## BaRh2As (R-3m), on the lattice of BaRh2Sb
r²SCAN results
remark: without LO-TO splitting
highest optical phonon frequency at Γ: 151 cm-1

## CaAgZn10 (Pmmm)
r²SCAN results
bulk resistivity times mean free path along the axis where the product is largest: 15.8 ×10⁻¹⁶ Ω m²

## C$_6$H$_8$N$_2$NiO$_4$S (No. 63)
HSE06 results
theoretical band gap: 3.83 eV

## a-Zr$_{0.6}$Nb$_{0.4}$O$_{2.2}$–4H-SiC interface
r²SCAN results
remark: a learned potential made the glass
dielectric film density: 4.490 g/cm^3
high-frequency dielectric constant of the insulator: 4.114